Computed values

Within DFT-r2SCAN, SrMg5Sn2 (#71) is found to have a minimum over directions of the r2SCAN phonon-limited resistivity ρ at 300 K of 45.38 micro-ohm cm. Y5Pd2Al3 (#63) was studied in DFT-r2SCAN, where its minimum over directions of the r2SCAN phonon-limited resistivity ρ at 300 K equals 102.59 micro-ohm cm. CaAg5Cd (#119) was studied in DFT-r2SCAN, where its minimum over directions of the r2SCAN phonon-limited resistivity ρ at 300 K equals 8.16 micro-ohm cm, its ratio of the largest to the smallest principal resistivity calculated with r2SCAN equals 1.25, its r2SCAN electron-phonon resistivity at 77 K in the Ziman approximation equals 1.81 micro-ohm cm, its temperature coefficient of the phonon-limited resistivity at 300 K in r2SCAN equals 0.345 % per K, its Drude relaxation time at 300 K (r2SCAN) equals 18.4 fs and its Drude plasma frequency calculated with r2SCAN equals 5.51 eV.